Crystal & Functional & Metal–substrate distance [angstrom] \\
\hline
V2O5 (001) with a Pt (001) overlayer & r²SCAN+rVV10 & 1.94 \\
Zr-terminated Zr2SnC (0001) with an Au (111) overlayer & r²SCAN+rVV10 & 2.29 \\
Ti(0001) on NaF(110) (rock salt structure) & r²SCAN+rVV10 & 2.31 \\
TiAl(101) on Sr2TiO4(001) (K2NiF4 structure) & r²SCAN+rVV10 & 2.36 \\
Y2SiO5 (001) with a Cr (110) overlayer & r²SCAN+rVV10 & 1.26 \\
La2O3 (0001) with a Ni (001) overlayer & r²SCAN+rVV10 & 1.70 \\
HfSiO4 (101) with a Rh (111) overlayer & r²SCAN+rVV10 & 2.24 \\
AlF3 (10−10) with a Fe (110) overlayer & r²SCAN+rVV10 & 2.01 \\
Ni(111) on HfSiO4(100) (zircon structure) & r²SCAN+rVV10 & 1.86 \\
polar orthorhombic hafnia-type HfO2 (100) with a Ta (110) overlayer & r²SCAN+rVV10 & 1.39 \\
Ag(001) on AlF3(11−20) (rhombohedral trifluoride structure) & r²SCAN+rVV10 & 2.52 \\